DFT results

Eu₃Ge₄ (europium germanide) in Immm, No. 71 by GGA-PBE -> volume of the conventional unit cell (14 atoms) 351.7 Å³
Cs₂CdSnI₆ (cesium cadmium tin iodide) in Fm3̄m, No. 225 by WC -> volume of the conventional unit cell (40 atoms) 1768 Å³
1T-niobium ditelluride by HSE06+D3(BJ) -> volume of the conventional unit cell (Z = 1) 71.84 Å³
Li2RhO2F in P-3m1 by GGA-PBEsol -> volume of the conventional unit cell 54.53 Å³, number of formula units Z 1